| Crystal | Space group | System | Theory | Remark | Result |
|---|---|---|---|---|---|
| B1 TaC | - | 6 GPa | DFT-PBE | - | density of states within about 0.2 eV of the Fermi energy 0.309 states/eV per atom; ⟨vF⟩ 9.813 10⁵ m/s |
| B2 HfRu | Pm-3m | - | DFT-r2SCAN | - | density of states within about 0.2 eV of the Fermi energy 0.176 states/eV per atom |
| WTaCSi | Pmm2 | - | DFT-r2SCAN | - | density of states within about 0.2 eV of the Fermi energy 0.392 states/eV per atom; ⟨vF⟩ 4.187 10⁵ m/s; Drude ħω_p (rms average over x, y and z) 4.231 eV; orientationally averaged ρλ figure of merit 15.15 10⁻¹⁶ Ω m² |
| V₂AlC MAX phase(112̄0) | - | film thickness 7.2 Å | DFT-r2SCAN | - | density of states within about 0.2 eV of the Fermi energy 0.624 states/eV per atom |
| RuIrAgMo | P3m1 | - | DFT-PBE | - | density of states within about 0.2 eV of the Fermi energy 0.800 states/eV per atom; ⟨vF⟩ 4.535 10⁵ m/s |
| Co₃NiGe₄ | R3 | +1.6% biaxial strain in (0001), no Poisson relaxation | DFT (LDA) | doubtful: the k-mesh, or the interpolation on it, may be too coarse | density of states within about 0.2 eV of the Fermi energy 0.436 states/eV per atom |
| WV₂ | Fd3̄m | - | DFT-PBEsol | - | density of states within about 0.2 eV of the Fermi energy 0.538 states/eV per atom; arithmetic mean of the Voigt and Reuss shear moduli 100.9 GPa; VRH-averaged elastic modulus E 267.1 GPa; elastic stiffness constant C11 395.4 GPa; elastic stiffness constant C12 180.3 GPa; elastic stiffness constant C44 96.70 GPa |
| YZn | Pm3̄m | in the unit cell of YCd | DFT-PBEsol | - | density of states within about 0.2 eV of the Fermi energy 1.137 states/eV per atom; ⟨vF⟩ 3.176 10⁵ m/s |
| 1T-LiTiS₂ | - | - | LDA+U | - | density of states within about 0.2 eV of the Fermi energy 0.464 states/eV per atom; ⟨vF⟩ 4.115 10⁵ m/s |
| InGaNSb | Cm | - | DFT-PBEsol | doubtful | density of states within about 0.2 eV of the Fermi energy 0.258 states/eV per atom |
| Tl | P63/mmc | - | DFT-PBE | - | density of states within about 0.2 eV of the Fermi energy 0.424 states/eV per atom; ⟨vF⟩ 11.34 10⁵ m/s |
| LuNi₂Si₂ | I4/mmm | - | SCAN | - | density of states within about 0.2 eV of the Fermi energy 0.591 states/eV per atom |
| NbWC | Pmn21 | - | DFT-r2SCAN | - | density of states within about 0.2 eV of the Fermi energy 0.428 states/eV per atom; arithmetic mean of the Voigt and Reuss shear moduli 158.0 GPa; VRH-averaged elastic modulus E 402.5 GPa; Drude ħω_p (rms average over x, y and z) 5.243 eV; orientationally averaged ρλ figure of merit 10.84 10⁻¹⁶ Ω m²; Hill-averaged Poisson ratio 0.274 |
| IrO₂ | P4₂/mnm | (001) biaxial strain, ε = -1.2% | DFT-PBEsol | - | density of states within about 0.2 eV of the Fermi energy 0.461 states/eV per atom; Drude ħω_p (rms average over x, y and z) 4.009 eV; ωp (basal plane) 4.286 eV; ωp ∥ c 3.388 eV; orientationally averaged ρλ figure of merit 11.73 10⁻¹⁶ Ω m²; product of resistivity and electron mean free path in the ab plane 10.68 10⁻¹⁶ Ω m² |
| rock-salt ScAs | Fm3̄m | - | DFT-PBE | - | density of states within about 0.2 eV of the Fermi energy 0.135 states/eV per atom; arithmetic mean of the Voigt and Reuss shear moduli 54.13 GPa; VRH-averaged elastic modulus E 134.3 GPa; elastic stiffness constant C11 193.6 GPa; elastic stiffness constant C12 32.48 GPa; elastic stiffness constant C44 41.28 GPa |